Computed values

Compound, Space group, System, Method, Lowest optical phonon at the zone centre (negative if imaginary) [cm⁻¹]
Hf2ZrS3Se3, P3m1, at 2 GPa, r²SCAN+D3(BJ), 24.70
WTaS3Te, No. 156, uniaxial [1-100] strain of +3%, r²SCAN+D3(BJ), 22.15
intermetallic Mg2RuGa3, No. 166, -, HSE06 hybrid DFT, 58.68
SrAg2Se2 (strontium silver selenide), No. 164, -, DFT-LDA, 58.53
RuLaSbO6, No. 149, -, DFT (PBEsol), 121.5
CsLiSe (cesium lithium selenide), No. 129, -, PET-OMat-S+D3(BJ) (machine-learned potential), 61.64
BiF3 (bismuth fluoride), No. 63, -, HSE06+D3, 27.80
GaInCu2Se2Te2, No. 5, -, r2SCAN meta-GGA, 55.64